Within DFT-PBEsol, NbHfCaNaO₆ [F4̄3m] is found to have a volume of the conventional unit cell of 516.7 Å³ and a number of formula units Z of 4.

Ga₅NiCoLa [Imm2] was studied in PET-OMat-S (machine-learned potential), where its volume of the conventional unit cell (Z = 2) equals 276.7 Å³ and its volume per atom equals 17.29 Å³.

Within DFT-PBE, Heusler GaCo₂Mn is found to have a volume of the conventional unit cell (Z = 4) of 186.7 Å³.

AlB₃N₂P₂ [P3m1] was studied in rev-vdW-DF2, where its volume of the conventional unit cell equals 110.7 Å³ and its number of formula units Z equals 1.